formula & symmetry & functional & remark & B/G & longitudinal wave velocity [km/s] & v_t [km/s] & Debye sound velocity v_D [km/s] & Debye temperature θ_D [K] & theoretical minimum κ_L [W m-1 K-1] & experimental value \\
\hline
Sc3AsN & Cmcm & DFT-r2SCAN & metallic, and in good metals electrons carry most of the heat & 1.39 & 7.22 & 4.38 & 4.84 & 566 & 1.4 & - \\
Li2Al2Si3O10·2H2O & Fdd2 & DFT-r2SCAN & - & 1.78 & 5.90 & 3.34 & 3.72 & 491 & 1.4 & - \\
La8Sb5Se & #82 & r2SCAN+rVV10 & metallic, and in good metals electrons carry most of the heat & 2.05 & 3.83 & 2.08 & 2.32 & 219 & 0.45 & - \\
YZn6Ga2 & #123 & DFT-r2SCAN & metallic, and in good metals electrons carry most of the heat & 1.95 & 4.56 & 2.52 & 2.81 & 330 & 0.83 & - \\
Ba3Sr3Sb2N2 & #194 & r2SCAN+rVV10 & - & 1.26 & 4.03 & 2.50 & 2.76 & 264 & 0.52 & - \\
ZnSc6S4 & #63 & DFT-r2SCAN & metallic, and in good metals electrons carry most of the heat & 1.77 & 6.65 & 3.78 & 4.20 & 470 & 1.1 & - \\
ZrMnAs & P-62m & DFT-r2SCAN & metallic, and in good metals electrons carry most of the heat & 1.63 & 5.64 & 3.28 & 3.64 & 423 & 1.0 & - \\
CaNF & #12 & DFT-r2SCAN & - & 2.31 & 6.46 & 3.39 & 3.79 & 473 & 1.3 & - \\
CsCd(NO2)3 & #146 & DFT-r2SCAN & - & 2.43 & 3.71 & 1.91 & 2.14 & 260 & 0.70 & - \\
Ca6Si2NF & #225 & DFT-r2SCAN & - & 1.17 & 6.84 & 4.32 & 4.75 & 508 & 1.1 & - \\
SrLa2RhO6 & P21/c & DFT-r2SCAN & - & 3.02 & 5.54 & 2.66 & 2.99 & 365 & 1.0 & - \\
Ir3Te2Se4 & #12 & DFT-r2SCAN & metallic, and in good metals electrons carry most of the heat & 1.88 & 4.29 & 2.39 & 2.66 & 288 & 0.67 & - \\
Ti4GaGe7 & I-4m2 & DFT-r2SCAN & metallic, and in good metals electrons carry most of the heat & 1.37 & 5.92 & 3.60 & 3.98 & 471 & 1.2 & - \\
Y3AgIn3Ge2 & #189 & DFT-r2SCAN & metallic, and in good metals electrons carry most of the heat & 2.21 & 4.19 & 2.22 & 2.49 & 261 & 0.60 & - \\
Mg2RhPt & Fm-3m & DFT-r2SCAN & metallic, and in good metals electrons carry most of the heat & 1.96 & 4.86 & 2.68 & 2.98 & 360 & 0.94 & - \\
SrSiN2 & #14 & DFT-r2SCAN & - & 2.84 & 6.11 & 2.99 & 3.36 & 417 & 1.2 & - \\
Y5Ru2In & #140 & DFT-r2SCAN & metallic, and in good metals electrons carry most of the heat & 2.54 & 3.86 & 1.96 & 2.20 & 222 & 0.50 & - \\
Cu2AuGe4 & #12 & DFT-r2SCAN & metallic, and in good metals electrons carry most of the heat & 3.88 & 3.98 & 1.74 & 1.97 & 227 & 0.63 & - \\
PbMo6Se8 Chevrel phase & - & DFT-r2SCAN & metallic, and in good metals electrons carry most of the heat & 2.75 & 3.60 & 1.78 & 2.00 & 214 & 0.51 & Debye temperature 294 K \\
BaSr(CO3)2 & #15 & DFT-r2SCAN & - & 2.43 & 4.90 & 2.52 & 2.83 & 345 & 0.93 & - \\
Ca2Cu3Si & #194 & DFT-r2SCAN & metallic, and in good metals electrons carry most of the heat & 1.78 & 5.25 & 2.97 & 3.31 & 383 & 0.94 & - \\
ZnMn2CrO6 & #1 & r2SCAN+U & - & 2.71 & 7.39 & 3.67 & 4.12 & 571 & 1.8 & - \\
In3TaO7 & #2 & DFT-r2SCAN & - & 2.73 & 5.66 & 2.81 & 3.15 & 406 & 1.2 & - \\
Bi2TeI & R-3m & r2SCAN+rVV10 & - & 1.89 & 2.27 & 1.27 & 1.41 & 125 & 0.24 & - \\